Simulation summary

According to r²SCAN+rVV10, NaKSe (space group P4/nmm) has a net magnetic moment of 0.00 μB/formula unit.

According to PBE+U, AgFeHf2O6 (space group R3) (remark: another spin order may be lower) has a net magnetic moment of 5.0 μB/formula unit.

At the optB88-vdW level, Zn12Mn (space group Im-3) (remark: another spin order may be lower) shows a net magnetic moment of 2.37 μB/formula unit.

According to GGA-PBE, Co2Ta (space group Fd-3m) has a net magnetic moment of 0.57 μB/formula unit.

At the r²SCAN+rVV10 level, MgLu2Po4 (space group P2/m) shows a net magnetic moment of 0.00 μB/formula unit.

According to r²SCAN, Cr2CuTeS2Cl (space group P41) has a net magnetic moment of 6.00 μB/formula unit.

At the HSE level, ZnNiFe2N (space group P4/mmm) (remark: another spin order may be lower) shows a net magnetic moment of 5.34 μB/formula unit.

According to PBEsol+SOC, Sn2FeRhSr2 (space group P-4m2) (remark: not the ground state) has a net magnetic moment of 2.19 μB/formula unit.

At the r²SCAN+rVV10 level, cubic magnesium antimonide shows a net magnetic moment of 0.00 μB/formula unit.

At the r²SCAN+rVV10 level, BaSc4Ru2Pb (space group Cmcm) shows a net magnetic moment of 0.00 μB/formula unit.

At the BEEF-vdW level, CoRh2 (space group C2/m) (remark: another spin order may be lower) shows a net magnetic moment of 2.85 μB/formula unit.

According to r²SCAN, PdCoFe6 (space group Amm2) (remark: another spin order may be lower) has a net magnetic moment of 19.06 μB/formula unit.

At the r²SCAN level, Pt14MnTa (space group P4/mmm) shows a net magnetic moment of 0.00 μB/formula unit.

At the r²SCAN+rVV10 level, MgIn2SnP4 (space group P-42m) shows a net magnetic moment of 0.00 μB/formula unit.

According to r²SCAN, CrInFCl2 (space group P4/mmm) (remark: other calculations of this phase find no net moment) has a net magnetic moment of 4.0 μB/formula unit.

At the GGA-PBEsol level, SrMnRhAs2 (space group F222) shows a net magnetic moment of 0.00 μB/formula unit.

At the GGA-PBEsol level, GaIr2Ge (space group Fm-3m) shows a net magnetic moment of 0.00 μB/formula unit.

According to r²SCAN, Pd7CoB4 (space group Amm2) (remark: another spin order may be lower) has a net magnetic moment of 1.22 μB/formula unit.

According to r²SCAN, Mg4YTe6 (space group P-3m1) (remark: the magnetic order is undecided) has a net magnetic moment of 0.97 μB/formula unit.

According to r²SCAN, K2NaScBr6 (space group P21/c) has a net magnetic moment of 0.00 μB/formula unit.

At the rVV10 level, GdRh2Si2 (space group I4/mmm) (remark: in its own antiferromagnetic order) shows a net magnetic moment of 0.00 μB/formula unit.

According to r²SCAN, SnRh2Y (space group Fm-3m) has a net magnetic moment of 0.77 μB/formula unit.

At the GGA-PBEsol level, RhCo5Ir3 (space group Imm2) (remark: doubtful; another spin order may be lower) shows a net magnetic moment of 1.32 μB/formula unit.

At the r²SCAN level, Li2EuSiSe4 (space group I-42m) shows a net magnetic moment of 0.00 μB/formula unit.

At the HSE level, PdPtS2 (space group P42/m) shows a net magnetic moment of 0.00 μB/formula unit.

At the B3LYP level, InAu31S16 (space group R-3m) shows a net magnetic moment of 0.00 μB/formula unit.

At the r²SCAN level, MoO3 (space group P21212) shows a net magnetic moment of 0.00 μB/formula unit.

At the r²SCAN level, Mg2CoIr5B2 (space group P4/mbm) shows a net magnetic moment of 0.00 μB/formula unit.

According to r²SCAN, Cu2AgCo9 (space group P-1) (remark: another spin order may be lower) has a net magnetic moment of 16.76 μB/formula unit.

At the GGA-PBE level, ilmenite-type NiMnO3 shows a net magnetic moment of 1.0 μB/formula unit.

According to GGA-PBEsol, iron monosilicide (space group F-43m) (remark: another spin order may be lower) has a net magnetic moment of 1.03 μB/formula unit.

According to r²SCAN, Mn3K2Cs2O5 (space group P-1) has a net magnetic moment of 0.00 μB/formula unit.